| formula | space group | case | experiment | theory | remark | result |
|---|---|---|---|---|---|---|
| AuScTe2 | Amm2 | - | - | r2SCAN+rVV10 | metallic, and in good metals electrons carry most of the heat | bulk over shear modulus 1.99; longitudinal sound speed 3.70 km/s; transverse sound speed 2.03 km/s; mean sound speed 2.26 km/s; Debye temperature 230 K; minimum lattice thermal conductivity 0.50 W/(m K) |
| Ce3Co11B4 | P6/mmm | - | saturation moment per atom 0.271 μB (20 K, neutron diffraction) | r2SCAN | the magnetic order is undecided | magnetic moment 0.41 μB/atom |
| CaCu3Ga2 | Cmcm | - | - | r2SCAN | - | width of hyperbolic range 0.00 eV; mean interband ε2 from 800 to 2500 nm 39 |
| aminophenazone | Cc | - | - | r2SCAN+rVV10 shifted to the HSE06 gap | - | refractive index at long wavelengths 1.64; electronic permittivity 2.69; refractive index at 589 nm 1.66; birefringence at long wavelengths 0.119; birefringence at 589 nm 0.128; Abbe number 58 |
| Rb5HCl4 | Immm | - | - | r2SCAN+rVV10 | - | nearest neighbours (Rb–H) 3.08 Å; nearest neighbours (Rb–Cl) 3.22 Å |
| Ba6Au3N2 | I4/mmm | - | - | r2SCAN | - | formation energy -0.63 eV/atom |
| Ti4VPd | C2/m | - | - | r2SCAN | - | nearest neighbours (Ti–V) 2.73 Å; nearest neighbours (Ti–Pd) 2.75 Å |
| ordered InSb0.25As0.75 | P-43m | (100) surface plane, top layer half a layer of As, then 2 In | - | r2SCAN+rVV10 | - | tensile surface stress averaged over directions 0.9 N/m |
| CsCrOsO6 | P312 | - | - | r2SCAN | - | electrons per atom (filled shells, O 2p) 4.8; band centre from the valence band top (filled shells, O 2p) -3.81 eV |
| ordered Sr0.2Ca0.8S | C2/m | - | - | r2SCAN | - | volume 24.0 Å³/atom |
| Cmcm Fe3Al2Si4 (001)/Fm-3m TiN (100) interface | - | - | - | r2SCAN+rVV10 | - | work of separation 2.76 J/m²; shortest distance across 1.90 Å; contact potential 1.18 eV |
| ZnS | P3m1 | holes | - | r2SCAN + spin-orbit coupling | - | Seebeck coefficient at 300 K (doping 1e+20 per cm³) 184 μV/K; Seebeck coefficient at 300 K (doping 1e+21 per cm³) 64 μV/K |